r2SCAN predicts that Pd4AgSn in C2/m, no. 12 has a minimum Pd–Sn interatomic distance of 2.78 Å, a minimum Pd–Ag interatomic distance of 2.81 Å and a minimum Pd–Pd interatomic distance of 2.81 Å.
r2SCAN gives Sr2Ni3CuSn4 in P-4m2 a minimum Ni–Sn interatomic distance of 2.58 Å, a minimum Cu–Sn interatomic distance of 2.60 Å and a minimum Sr–Ni interatomic distance of 3.38 Å.
r2SCAN gives YBi2O4Cl in P4/mmm, no. 123 a minimum Bi–O interatomic distance of 2.23 Å, a minimum Y–O interatomic distance of 2.37 Å and a minimum Bi–Cl interatomic distance of 3.38 Å.
r2SCAN+U+rVV10 gives Cs2CuBr2Cl2 in Cmce a minimum Cu–Cl interatomic distance of 2.26 Å, a minimum Cu–Br interatomic distance of 2.51 Å and a minimum Cs–Cl interatomic distance of 3.49 Å.
r2SCAN predicts that Dy2Tl in Pmmn, no. 59 has a minimum Dy–Tl interatomic distance of 3.05 Å and a minimum Dy–Dy interatomic distance of 3.18 Å.
r2SCAN+rVV10 gives Sr3Al2Sb4 in C2/c, no. 15 a minimum Al–Sb interatomic distance of 2.66 Å and a minimum Sr–Sb interatomic distance of 3.25 Å.
r2SCAN gives Ti2Se3 in P21/m, no. 11 a minimum Ti–Se interatomic distance of 2.50 Å.
r2SCAN gives HfAuZn in P63/mmc, no. 194 a minimum Au–Zn interatomic distance of 2.61 Å and a minimum Hf–Hf interatomic distance of 2.92 Å.
r2SCAN+rVV10 gives 1T-ZrTe2 a minimum Zr–Te interatomic distance of 2.90 Å.
r2SCAN gives LiBiIn2O6 in R3 a minimum Li–O interatomic distance of 2.06 Å, a minimum Bi–O interatomic distance of 2.08 Å and a minimum In–O interatomic distance of 2.12 Å.
r2SCAN gives HfCr3Ge2 in P63/mmc a minimum Cr–Ge interatomic distance of 2.49 Å, a minimum Cr–Cr interatomic distance of 2.54 Å and a minimum Hf–Ge interatomic distance of 2.81 Å.
r2SCAN gives AgAl2 in P3m1, no. 156 a minimum Ag–Al interatomic distance of 2.76 Å and a minimum Al–Al interatomic distance of 2.81 Å.
r2SCAN predicts that ZrTi2ZnN in P4/mmm has a minimum Ti–N interatomic distance of 2.05 Å, a minimum Zr–N interatomic distance of 2.23 Å and a minimum Zr–Zn interatomic distance of 2.89 Å.
r2SCAN gives HfTiFe2Ir2Ga2 in P-4m2, no. 115 a minimum Fe–Ga interatomic distance of 2.59 Å, a minimum Ir–Ga interatomic distance of 2.59 Å, a minimum Ti–Fe interatomic distance of 2.59 Å, a minimum Ti–Ir interatomic distance of 2.59 Å and a minimum Hf–Ir interatomic distance of 2.65 Å.
r2SCAN+rVV10 predicts that CrTa4Te4 in Pbam, no. 55 has a minimum Cr–Cr interatomic distance of 2.40 Å, a minimum Cr–Ta interatomic distance of 2.63 Å and a minimum Ta–Te interatomic distance of 2.84 Å.
r2SCAN predicts that BaS4O13 in C2/c, no. 15 has a minimum S–O interatomic distance of 1.43 Å and a minimum Ba–O interatomic distance of 2.76 Å.